DFT results

La3SbO4Cl4 (Pmm2, no. 25)
functional: r2SCAN
mean electron mass: 1.40 m_e

Cu3PSe4 (copper selenophosphate) (Pmn21, no. 31), Li incorporated on the Cu sublattice (Li_Cu), 2a (0, 0.15, 0), allowed μ_i giving the lowest defect ΔH_f
functional: r2SCAN with HSE06 band edges
formation energy with Fermi level at valence band top (charge 0): 0.07 eV
formation energy with Fermi level at valence band top (charge -2): 2.45 eV

La8Co2In (C2/m, no. 12)
functional: r2SCAN
volume: 30.0 Å³/atom

RbCa2PuCl8 (P2/m, no. 10)
functional: r2SCAN+U
magnetisation: 0.16 T

C5H11NO (Fdd2, no. 43)
functional: r2SCAN+rVV10
energy of formation: -0.26 eV/atom

dolomite CaMgC2O6 (R-3, no. 148), under uniaxial strain of +1.6% in the [11-20] direction, other dimensions fixed
functional: r2SCAN
static permittivity: 7.6
experimental value: unstrained CaMgC2O6 (dolomite, R-3): static permittivity = 6.8

C17H13N3O6 (P-1, no. 2)
functional: r2SCAN+rVV10
volume: 9.7 Å³/atom

ordered BaEuIn0.5Ga1.5Al2 (I4mm, no. 107)
functional: r2SCAN
elastic constant C13: 23.02 GPa
elastic constant C33: 39.29 GPa
elastic constant C44: 22.03 GPa
largest spin moment on one atom: 6.942 μB
Poisson's ratio (Hill average): 0.212
longitudinal speed of sound in a polycrystal: 3.526 km/s

Pr3CBr5 (P-1, no. 2), neutral C-site vacancy (V_C), C-rich limit
functional: r2SCAN+rVV10
unrelaxed formation energy: 2.95 eV
change of net moment without 4f moments: 2 μB

CaYRh2In4 (Amm2, no. 38)
functional: r2SCAN
reflectance (450 nm): 49 %
reflectance (550 nm): 47 %
reflectance (633 nm): 52 %
reflectance (650 nm): 53 %

Ba4Ga6O12S (I-43m, no. 217)
functional: r2SCAN
shear modulus: 26.2 GPa
Young's modulus: 70.6 GPa
Poisson ratio: 0.35
density: 4.30 g/cm³
hydrostatic bulk modulus: 78.0 GPa
universal anisotropy index: 0.42

Rb2Zn3PuF12 (C2/m, no. 12)
functional: r2SCAN+U
calculated band gap: 1.57 eV

Sn3TeSe2 (P-3m1, no. 164)
functional: r2SCAN+rVV10
bulk modulus: 53 GPa

BaSrPtO3 (C2/m, no. 12)
functional: r2SCAN
elastic constant (C11): 214 GPa
elastic constant (C12): 58.1 GPa
elastic constant (C13): 65.2 GPa
elastic constant (C22): 283 GPa
elastic constant (C23): 59.2 GPa
elastic constant (C33): 132 GPa

Ti6VAl3 (P21/m)
functional: r2SCAN
largest spin moment within a sphere: 1.87 μB

CaZr3C2N2 (R-3m, no. 166), (01-18) slab
functional: r2SCAN
adsorption energy of NH2 by r2SCAN: -0.11 eV

Cu(NH3)2Br (C2/c, no. 15)
functional: r2SCAN+rVV10 and r2SCAN
electron Frohlich coupling: 2.92
electron polaron binding: 59 meV
electron polaron mass: 0.92 m_e
mean longitudinal polar phonon: 19 meV

Cu2HgSnS4 (I-42m), (001) surface, ending in half a plane of Cu over 2 S
functional: r2SCAN
tensile surface stress averaged over directions: -0.1 N/m

CsRbSnTeS2 (C2/m, no. 12), T = 300 K
functional: r2SCAN+rVV10
lattice thermal conductivity: 0.52 W/(m K)
isotopically pure lattice thermal conductivity: 0.52 W/(m K)
lattice thermal conductivity in 100 nm grains: 0.47 W/(m K)
lattice thermal diffusivity: 0.48 mm²/s
isochoric heat capacity: 1.07 MJ/(m³ K)
heat capacity weighted anharmonic linewidth percent of frequency: 6.6

MnAl2Te4 (P-42m, no. 111)
functional: r2SCAN+rVV10
hole mass (in the ab plane): 0.50 m_e
hole mass (along c): 1.4 m_e

K3Fe(PO4)2 (P-3m1, no. 164)
functional: r2SCAN+U
energy above hull: 11 meV/atom
density: 3.20 g/cm³

Li5AgCu (Imm2, no. 44)
functional: PET-OMat-S (machine-learned potential)
volume: 15.8 Å³/atom

Fe3Al4Si (C2/c, no. 15), ISPIN = 1
functional: r2SCAN
density: 5.11 g/cm³
cohesive energy: 4.05 eV/atom
states at Fermi level: 0.755 per eV per atom

AlTiN2 (P4/mmm, no. 123), (001) slab, AlN-terminated, with TiN beneath and, on the other side, TiN-terminated, with AlN beneath
functional: r2SCAN
mean surface energy: 1.45 J/m²
mean tensile surface stress averaged over directions: 4.7 N/m

BaIr2SnSb (P21/m, no. 11)
functional: r2SCAN
electrons per atom (filled shells, Sn 5p): 2.7
band centre from the Fermi level (filled shells, Sn 5p): -3.25 eV
electrons per atom (filled shells, Sb 5s): 1.6
band centre from the Fermi level (filled shells, Sb 5s): -10.18 eV
electrons per atom (filled shells, Sb 5p): 3.5
band centre from the Fermi level (filled shells, Sb 5p): -4.04 eV

Ca2AlNbO6 (P21/c, no. 14), free holes
functional: r2SCAN with spin–orbit coupling
Seebeck coefficient at 600 K (doping 1e+18 per cm³): 861 μV/K
Seebeck coefficient at 600 K (doping 1e+19 per cm³): 663 μV/K
Seebeck coefficient at 600 K (doping 1e+20 per cm³): 465 μV/K
Seebeck coefficient at 600 K (doping 1e+21 per cm³): 268 μV/K

Mg0.35Zn0.65WO4 (P2/c, no. 13), random-alloy phase
functional: r2SCAN
energy of formation: -2.32 eV/atom

sinoite (disilicon dinitride oxide), P incorporated on the Si sublattice (P_Si)
functional: HSE06
metastable transition level above valence band (+1/0): 5.40 eV
metastable transition level below conduction band (+1/0): 1.21 eV
metastable transition level above valence band (0/-1): 3.97 eV
metastable transition level below conduction band (0/-1): 2.64 eV
metastable transition level above valence band (-1/-2): 6.38 eV
metastable transition level below conduction band (-1/-2): 0.23 eV

SrFeC (P4/nmm, no. 129)
functional: r2SCAN+rVV10
states at the Fermi level per eV per atom of its element (Sr 4d): 0.17
states at the Fermi level per eV per atom of its element (Fe 3d): 0.47
states at the Fermi level per eV per atom of its element (C 2p): 0.079

SrScS2 (R-3m, no. 166)
functional: LDA
volume: 20.4 Å³/atom

La3Al2TiO9 (C2/m, no. 12)
functional: r2SCAN+U
quadrupole coupling size (Ti): 41.0 MHz
highest NQR line (Ti): 8.72 MHz

Ag2BiMnS4 (Pmn21, no. 31)
functional: r2SCAN
states at the Fermi level per eV per atom of its element (Ag 4d): 0.14
states at the Fermi level per eV per atom of its element (Bi 6s): 0.061
states at the Fermi level per eV per atom of its element (Bi 6p): 0.047
states at the Fermi level per eV per atom of its element (Mn 3d): 0.41
states at the Fermi level per eV per atom of its element (S 3p): 0.37